Computed values

## LuPdCuSn (space group F$\bar{4}$3m)
HSE06 results
remark: without LO-TO splitting
highest zone-center phonon frequency: 141 cm-1

## FeSb(PO$_4$)$_2$ (space group P2$_1$/m)
r2SCAN+U+rVV10 results
remark: without LO-TO splitting
highest zone-center phonon frequency: 1203 cm-1

## LiCuAl$_2$Te$_4$ (space group I$\bar{4}$)
PBEsol results
remark: without LO-TO splitting
highest zone-center phonon frequency: 356 cm-1

## HfNb$_2$TiN$_2$ (space group Pm)
PBEsol results
remark: without LO-TO splitting
highest zone-center phonon frequency: 597 cm-1